r²SCAN run on AsS2 (P-3m1), spin-orbit: if heavy finished: logarithmic average phonon frequency ω_log in r2SCAN, including any spin-orbit correction = 15.6 meV, clean-limit London penetration depth (r2SCAN, with any spin-orbit correction) = 68 nm, coherence length ξ of the defect-free superconductor from r2SCAN, with any correction for spin-orbit interaction = 51 nm, r2SCAN Fermi-surface spread of the superconducting gap Δ_k, including any spin-orbit correction = 77 %, λ⟨ω²⟩ (r2SCAN, with any SOC correction) = 302 meV²
r²SCAN run on Sc4O5 (I4/m), spin-orbit: if heavy finished: logarithmic average phonon frequency ω_log in r2SCAN, including any spin-orbit correction = 37.7 meV, clean-limit London penetration depth (r2SCAN, with any spin-orbit correction) = 57 nm, intrinsic coherence length ξ_0 = 212 nm, r2SCAN Fermi-surface spread of the superconducting gap Δ_k, including any spin-orbit correction = 32 %, λ⟨ω²⟩ (r2SCAN, with any SOC correction) = 832 meV²